formula; symmetry; theory; result
Cu8Cr4Ge7O24; No. 10; HSE06 hybrid DFT; "volume of the unit cell 447.6 Å³; number of formula units Z 1"
TaW2Si6; No. 21; MACE-MPA-0 (machine-learned potential); "volume of the unit cell (18 atoms) 246.9 Å³; volume per atom 13.72 Å³"
Ca2Ag3ZnGa4; P-4m2; r2SCAN meta-GGA; "volume of the unit cell 201.7 Å³; number of atoms in the cell 10"
NbAu2; Cmmm; r2SCAN meta-GGA; volume of the unit cell (Z = 2) 103.2 Å³
PbCd2S3; No. 15; DFT (PBEsol); "volume of the unit cell (24 atoms) 516.3 Å³; volume per atom 21.51 Å³"
Mg6AuGa; No. 139; DFT (PBEsol); "volume of the unit cell 318.2 Å³; number of atoms in the cell 16"
tetragonal TlS; I4/mcm; MACE-MPA-0 (machine-learned potential); "volume of the unit cell (Z = 8) 450.3 Å³; volume per atom 28.14 Å³"
hcp Tc; P63/mmc; DFT (PBEsol); volume of the unit cell (2 atoms) 27.95 Å³
CuS; C2/m; DFT (PBEsol); "volume of the unit cell (Z = 4) 118.1 Å³; volume per atom 14.77 Å³"
TiSnS4; No. 82; PET-OMAD-S (machine-learned potential); volume of the unit cell (12 atoms) 308.2 Å³
Sr2ZrTiO6; Amm2; DFT (PBE); volume of the unit cell (20 atoms) 273.5 Å³
SrSiBi2O8; No. 147; PET-OMAD-S (machine-learned potential); "volume of the unit cell (12 atoms) 164.5 Å³; volume per atom 13.71 Å³"
Ti2CN; No. 156; r2SCAN meta-GGA; volume of the unit cell (12 atoms) 118.1 Å³
Hf4AuC2As; No. 187; r2SCAN-L; volume of the unit cell (Z = 1) 129.2 Å³
B2 HfRu; -; r2SCAN meta-GGA; volume of the unit cell (2 atoms) 33.74 Å³
Cs4Mg2Pb2As3P; No. 42; r2SCAN meta-GGA; volume of the unit cell (48 atoms) 1661 Å³
Cd2SnGeP2As2; No. 5; MACE-MPA-0 (machine-learned potential); "volume of the unit cell 418.5 Å³; number of formula units Z 2"
Zr4Te3Se; Pm; DFT (PBEsol); volume of the unit cell (8 atoms) 182.3 Å³
Li4Ga4Se7Te; No. 156; r2SCAN+D3(BJ); "volume of the unit cell 353.0 Å³; number of formula units Z 1"
Sc2CHF; No. 156; r2SCAN meta-GGA; "volume of the unit cell 57.45 Å³; number of formula units Z 1"
olivine lithium nickel phosphate; -; rev-vdW-DF2; "volume of the unit cell 275.0 Å³; number of formula units Z 4"
K3Li2Ba3Al4O2(BO3)6F; No. 190; r2SCAN meta-GGA; volume of the unit cell (Z = 2) 1094 Å³
KAg2FeV2O8; P-3; r2SCAN+U; "volume of the unit cell (Z = 1) 189.0 Å³; volume per atom 13.50 Å³"
Tl2FeBr2F2; C2/m; r2SCAN+U+rVV10; volume of the unit cell (Z = 2) 326.3 Å³
Ag2CuSbO4; No. 1; r2SCAN meta-GGA; "volume of the unit cell (Z = 1) 116.2 Å³; volume per atom 14.52 Å³"
Ni8GeSi7; No. 8; SevenNet-0 (machine-learned potential); "volume of the unit cell 395.9 Å³; number of formula units Z 2"
Cd2HgS3; No. 156; PET-MAD-S 1.6 (machine-learned potential); "volume of the unit cell 153.9 Å³; number of formula units Z 1"
TaTiW5Mo; R3m; DFT (PBEsol); "volume of the unit cell (hexagonal axes) 378.8 Å³; number of formula units Z 3"
Sr3Al2Sn2; No. 71; DFT (PBEsol); volume of the unit cell (Z = 2) 432.1 Å³
Cd4SSe3; No. 156; r2SCAN meta-GGA; "volume of the unit cell 223.7 Å³; number of atoms in the cell 8"
Ag2HgGeSe3S; No. 8; r2SCAN+rVV10; "volume of the unit cell 399.2 Å³; number of formula units Z 2"
vacancy-ordered double perovskite potassium hexabromoplatinate(IV); -; DFT (PBE); "volume of the unit cell 1179 Å³; number of atoms in the cell 36"